First-principles data

Within r2SCAN meta-GGA, SrPdGe$_{3}$ (space group #107) is found to have a superconducting gap Δ of 0.16 meV, a relative width of the superconducting gap distribution of 33 %, a λ$_{L}$ of 46 nm, a coherence length of 710 nm, a γ (with electron-phonon mass enhancement) of 5.7 mJ/(K² mol of formula units) and a DOS at E$_{F}$ summed over both spin channels of 0.32 per eV per atom.
SrNiSn$_{3}$ (space group #107) was studied in r2SCAN meta-GGA, where its rms vibrational amplitude of strontium in the c direction at 298 K equals 0.116 Å, its Sr RMS displacement ⊥ c at 298 K equals 0.114 Å, its rms vibrational amplitude of nickel in the c direction at 298 K equals 0.092 Å, its Ni RMS displacement ⊥ c at 298 K equals 0.098 Å, its rms vibrational amplitude of tin in the c direction at 298 K equals 0.097 Å and its Sn RMS displacement ⊥ c at 298 K equals 0.099 Å.